Mo2BrF5 (Cm) was studied in r²SCAN+rVV10, where its net moment equals 0.00 μB/formula unit.
Mo2NiP (C2/m) was studied in r2SCAN, where its net moment equals 0.00 μB/formula unit.
CdCrNiO4 (cadmium chromium nickel oxide) (#63) was studied in r2SCAN (remark: another spin order may be lower), where its net moment equals 4.00 μB/formula unit.
Br1 Lu1 S1 (#166) was studied in r2SCAN, where its net moment equals 0.00 μB/formula unit.
Within r2SCAN, Ti2FeAl3 (R-3m) is found to have a net moment of 1.49 μB/formula unit.
intermetallic NbCrCo2 (#123) was studied in r2SCAN, where its net moment equals 0.00 μB/formula unit.
intermetallic VPd6Al (#123) was studied in PBEsol (remark: the magnetic order is undecided), where its net moment equals 0.00 μB/formula unit.
Mg2 N4 Si1 Zn2 (#121) was studied in r2SCAN, where its net moment equals 0.00 μB/formula unit.
KHgSbS3 (P21/c) was studied in r²SCAN+rVV10, where its net moment equals 0.00 μB/formula unit.
Ag2 Ge1 Te4 Zn1 (#121) was studied in r²SCAN+rVV10, where its net moment equals 0.00 μB/formula unit.
Within r²SCAN+U, Fe2WO6 (iron tungsten oxide) (#58) is found to have a net moment of 0.00 μB/formula unit.
Rb2Bi2Co2O7 (rubidium bismuth cobalt oxide) (#12) was studied in PBE+U, where its net moment equals 0.00 μB/formula unit.
gupeiite (triiron silicide) was studied in r2SCAN, where its net moment equals 6.62 μB/formula unit.
Na2BaMgBi2 (Pmc21) was studied in r²SCAN+rVV10, where its net moment equals 0.00 μB/formula unit.
Within r2SCAN, Ho3CrC3 (Cmcm) (remark: 4f moments left out) is found to have a net moment of 0.50 μB/formula unit.
Within r2SCAN, B2 Ba2 Hg1 O6 (#15) is found to have a net moment of 0.00 μB/formula unit.
Within r²SCAN-L, intermetallic Np2Pt2In (#127) (remark: other calculations of this phase find no net moment) is found to have a net moment of 7.26 μB/formula unit.
Within r2SCAN, LiOH·2H2O (#1) is found to have a net moment of 0.00 μB/formula unit.
Within r2SCAN, O8 Rb1 S2 V1 (#12) (remark: another spin order may be lower) is found to have a net moment of 2.00 μB/formula unit.
Within PBE, Ba4CdGe6 (P-6m2) is found to have a net moment of 0.00 μB/formula unit.
Within HSE06, MnRhCoGe (manganese rhodium cobalt germanide) (#216) is found to have a net moment of 5.17 μB/formula unit.
Within PBEsol, Cs2MnS2 (cesium manganese sulfide) (#72) (remark: other calculations of this phase find no net moment) is found to have a net moment of 5.0 μB/formula unit.
Co2Pd6B (cobalt palladium boride) (#164) was studied in r2SCAN (remark: the magnetic order is undecided), where its net moment equals 0.00 μB/formula unit.
Within r2SCAN, Sr2Lu2O5 (Pnma) is found to have a net moment of 0.00 μB/formula unit.
Within r²SCAN+U, Sr2TaVO6 (strontium tantalum vanadium oxide) (#14) is found to have a net moment of 0.00 μB/formula unit.
intermetallic MnRhPtZn (#216) was studied in HSE06 (remark: other calculations of this phase find no net moment), where its net moment equals 4.88 μB/formula unit.
Lu3CuO6 (P-1) was studied in HSE06, where its net moment equals 0.00 μB/formula unit.
Within r2SCAN, Pb2Bi2O7 (Ima2) is found to have a net moment of 0.00 μB/formula unit.
Within vdW-DF-cx, intermetallic ScNbMnFe (#216) is found to have a net moment of 0.34 μB/formula unit.
NiAlS2 (nickel aluminum sulfide) (#122) was studied in mBEEF (remark: another spin order may be lower), where its net moment equals 1.0 μB/formula unit.
Within BLYP, Cu2CoSnS4 (I-42m) (remark: in its own antiferromagnetic order) is found to have a net moment of 0.00 μB/formula unit.
manganese orthogermanate (#55) was studied in LDA (remark: not the ground state), where its net moment equals 9.87 μB/formula unit.